Calculated properties

CsK2AgO2 (space group I4/mmm)
functional: r2SCAN+rVV10
Vzz at the Cs nucleus: -19.5 ×10²¹ V/m²
Cs quadrupolar asymmetry parameter ηQ: 0.00
Cs quadrupolar coupling constant CQ (absolute value): 1.61 MHz
highest NQR transition frequency for Cs: 0.346 MHz
Vzz at the K nucleus: 7.07 ×10²¹ V/m²
K quadrupolar asymmetry parameter ηQ: 0.00

Sr2PtAg (space group P21/m)
functional: DFT-r2SCAN
Vzz at the Ag nucleus: 7.92 ×10²¹ V/m²
Ag quadrupolar asymmetry parameter ηQ: 0.72